Calculated properties

We ran PET-MAD-S 1.6 (machine-learned potential) on Rb2Ag2SeTe (space group P-6m2) and found that its cell volume V (6 atoms) is 193.2 Å³. We ran r2SCANh on AlGeO3 (space group No. 162) and found that its cell volume V (10 atoms) is 115.5 Å³ and its volume per atom is 11.55 Å³. We ran rev-vdW-DF2 on ordered Sb2Se1.5Te1.5 (space group No. 12) and found that its cell volume V is 598.3 Å³ and its number of atoms in the cell is 20. We ran DFT-r2SCAN on Rh6ZnPt (space group No. 65) and found that its cell volume V (16 atoms) is 221.8 Å³. We ran DFT-PBEsol on SbGaF6 (space group No. 148) and found that its cell volume V (hexagonal axes) is 359.1 Å³, its number of atoms in the cell is 24 and its volume per atom is 14.96 Å³. We ran DFT-PBEsol on InAl3O6 (space group No. 148) and found that its cell volume V (hexagonal axes) is 573.9 Å³, its number of formula units Z is 6 and its volume per atom is 9.565 Å³. We ran DFT-r2SCAN on Ca3Ag4Si3 (space group No. 63) and found that its cell volume V (160 atoms) is 3275 Å³. When LaFeS3 (space group No. 221) is calculated with DFT-PBEsol, the cell volume V (5 atoms) is 91.45 Å³. When MgCu2O3 (space group No. 36) is calculated with DFT-PBEsol, the cell volume V is 271.8 Å³ and the number of formula units Z is 4. When In4Bi3Sb (space group No. 215) is calculated with r2SCAN+D3(BJ)-ATM, the cell volume V is 297.5 Å³ and the number of formula units Z is 1. We ran DFT-PBE on ordered CdSe0.25Te0.75 (space group No. 160) and found that its cell volume V (hexagonal axes, 24 atoms) is 835.3 Å³. We ran GFN1-xTB (tight binding) on Pb3CdSeTe3 (space group Amm2) and found that its cell volume V (Z = 2) is 462.4 Å³. We ran r2SCAN+SOC on BaHfP2 (space group No. 166) and found that its cell volume V (hexagonal axes) is 294.5 Å³ and its number of formula units Z is 3. We ran PET-OMAD-S (machine-learned potential) on CsCl-type CsI (space group Pm-3m) and found that its cell volume V is 91.25 Å³, its number of formula units Z is 1 and its volume per atom is 45.62 Å³. We ran DFT-PBE on GaIn3N4 (space group No. 8) and found that its cell volume V is 239.3 Å³ and its number of formula units Z is 2. When Rb2MnTaS4 (space group No. 93) is calculated with r2SCAN+rVV10, the cell volume V (16 atoms) is 433.9 Å³. We ran MACE-MPA-0 (machine-learned potential) on Sn5SiN8 (space group No. 6) and found that its cell volume V is 221.9 Å³ and its number of formula units Z is 1. We ran MACE-MPA-0 (machine-learned potential) on Zr3Ti3Ge2As (space group No. 189) and found that its cell volume V (9 atoms) is 160.4 Å³. We ran AM05 on Rb3As (rubidium arsenide) (space group No. 225) and found that its cell volume V (Z = 4) is 612.5 Å³ and its volume per atom is 38.28 Å³. We ran rVV10 on ZnGeSe2 (space group No. 99) and found that its cell volume V is 99.84 Å³, its number of atoms in the cell is 4 and its volume per atom is 24.96 Å³. We ran DFT-PBE on Co3Al (space group P-3m1) and found that its cell volume V (4 atoms) is 46.22 Å³ and its volume per atom is 11.55 Å³. When PdAlSn (space group No. 216) is calculated with DFT-PBEsol, the cell volume V (12 atoms) is 232.0 Å³. When CoNiSi2 (space group No. 25) is calculated with DFT-PBEsol, the cell volume V is 44.37 Å³ and the number of atoms in the cell is 4. We ran DFT-PBEsol on ordered Ga0.5Al0.5As (space group No. 26) and found that its cell volume V (8 atoms) is 182.0 Å³ and its volume per atom is 22.75 Å³.